First-principles data

- triclinic SnAg$_2$BeTeSe$_3$ (P1, No. 1): HSE06 volume of the unit cell (Z = 1) 207.8 Å³